Simulation summary

We ran r2SCAN on ZrTeO4F2 [#1] and found that its cell volume V (8 atoms) is 114.1 Å³. When trigonal BaSi2 [P-3m1] is calculated with PBEsol, the unit-cell volume is 73.35 Å³ and the number of atoms in the cell is 3. We ran r2SCAN on KBa3BiTe2 [#9] and found that its volume of the unit cell (28 atoms) is 1169 Å³. When BeAl2As2I2 [#113] is calculated with HSE06+D3, the unit-cell volume (14 atoms) is 356.2 Å³. When Sc4Pd4Ag3Au [#44] is calculated with PET-MAD-S 1.6 (machine-learned potential), the unit cell volume (Z = 2) is 423.1 Å³ and the volume per atom is 17.63 Å³. When SnSi2Ge3 [Imm2] is calculated with SevenNet-0 (machine-learned potential), the unit-cell volume is 288.9 Å³ and the number of formula units Z is 2. When RbBaZrNbO6 [R-3m] is calculated with r2SCAN, the unit cell volume (hexagonal axes, 60 atoms) is 844.2 Å³. When TiSbTe2 [#164] is calculated with r²SCAN+D4, the volume of the unit cell is 234.3 Å³, the number of formula units Z is 2 and the volume per atom is 29.29 Å³. We ran r2SCAN on NbAl [#63] and found that its unit-cell volume (Z = 4) is 134.8 Å³ and its volume per atom is 16.85 Å³. When In5GaN6 [#156] is calculated with PET-MAD-S 1.6 (machine-learned potential), the unit cell volume is 178.3 Å³ and the number of atoms in the cell is 12. When FeIn4Si5 [#25] is calculated with r2SCAN, the volume of the unit cell is 1630 Å³, the number of atoms in the cell is 80 and the volume per atom is 20.38 Å³. When TiNb3S5Se3 [P3m1] is calculated with r²SCAN+rVV10, the unit cell volume (Z = 1) is 247.7 Å³. When 3C-SiC [F-43m] is calculated with LDA, the unit cell volume (8 atoms) is 80.59 Å³. When Nb3V2N5 [Cm] is calculated with MACE-MPA-0 (machine-learned potential), the volume of the conventional unit cell (20 atoms) is 203.8 Å³. We ran PBE on ordered Hf0.5Zr0.5O2 [#7] and found that its unit cell volume (12 atoms) is 143.1 Å³ and its volume per atom is 11.92 Å³. We ran SevenNet-0 (machine-learned potential) on HfTa3SiGe [#5] and found that its cell volume is 206.9 Å³ and its number of formula units Z is 2. When ordered Ga0.25Al0.75P0.75Sb0.25 [#8] is calculated with PET-OMat-S (machine-learned potential), the unit cell volume is 368.5 Å³ and the number of atoms in the cell is 16. When Cd3HgS4 [#215] is calculated with PET-OMat-S (machine-learned potential), the unit cell volume is 210.8 Å³ and the number of formula units Z is 1. We ran PBEsol on MoRh8 [#139] and found that its unit cell volume is 247.6 Å³ and its number of atoms in the cell is 18. We ran revPBE on CASN (CaAlSiN3) [#9] and found that its volume of the unit cell (Z = 4) is 290.9 Å³. When RbCdIrI2Br2Cl2 [#1] is calculated with BEEF-vdW, the unit cell volume (9 atoms) is 329.0 Å³. We ran r2SCAN on samarium nickelate (SmNiO3) [#167] and found that its cell volume (hexagonal axes, 30 atoms) is 321.0 Å³ and its volume per atom is 10.70 Å³. We ran PBE on SrRh2 [#227] and found that its volume of the conventional unit cell is 465.9 Å³ and its number of formula units Z is 8. When Ba2PdSe [#166] is calculated with PET-OMat-S (machine-learned potential), the volume of the unit cell (hexagonal axes) is 440.1 Å³ and the number of atoms in the cell is 12.